DFT results

* Ga₂Tc₂MoGe₄ (space group I4mm): PBEsol unit-cell volume (18 atoms) 259.4 Å³
* Pb3Zn3S2Te4 (space group P4mm): PET-OMat-S (machine-learned potential) unit cell volume (Z = 1) 349.8 Å³